PBE predicts that theta-Al$_2$O$_3$ has a volume of the conventional unit cell (Z = 4) of 193.1 Å³.